Calculated properties

When the v$_{\mathrm{V}}$ defect in sulvanite-type Cu$_{3}$VSe$_{4}$ is calculated with r²SCAN with HSE06 band edges (remark: further charges may be stable), the reorganisation energy λ for electron capture by a centre of charge 0 is 0.03 eV and the emission FWHM at 300 K for electron capture in charge state 0 is 0.10 eV.
When Gd on Bi's site in Bi2Mg4O9 [P-3c1] is calculated with r²SCAN with HSE06 band edges (remark: further charges may be stable), the reorganization energy for hole capture by the q = -1 defect is 0.38 eV, the mean phonon energy E$_{ph}$ for capture of a hole by the -1 charge state is 54 meV and the Huang–Rhys factor S (lower bound, hole capture, q = -1) is 7.0.
When the O$_{\mathrm{Br}}$ defect in cesium niobium bromide (CsNb$_{4}$Br$_{11}$) [Pmma] (site 4j at 0.09 0.5 0.22) is calculated with r²SCAN+rVV10 with HSE06 band edges, the reorganization energy for hole capture by the q = -1 defect is 0.31 eV, the mean phonon energy E$_{ph}$ for capture of a hole by the -1 charge state is 24 meV and the Huang–Rhys factor S (lower bound, hole capture, q = -1) is 12.8.